DFT results

According to r2SCAN, thorium hexaboride (Pm-3m, #221) has a wavelength at the reflectance minimum of 520 nm and a minimum reflectance of the dip of 23 %. At the r2SCAN level, Mg2RuB6 (Pbam) shows a stiffness coefficient c11 of 448 GPa, a stiffness coefficient c12 of 108 GPa, a stiffness coefficient c13 of 92.1 GPa, a stiffness coefficient c22 of 406 GPa, a stiffness coefficient c23 of 98.7 GPa and a stiffness coefficient c33 of 334 GPa. At the PET-MAD-S 1.6+D3(BJ) (machine-learned potential) level, mercury at the gallium position (site 1 of 2) in In2GaSb3 (P3m1, #156) (1 in 8) shows a substitutional energy of 0.7 eV. According to PET-OMat-S (machine-learned potential), Hf2Ir2Co2InSi (P-4m2, #115) (remark: without LO-TO splitting) has a top zone-centre optical mode of 248 cm-1.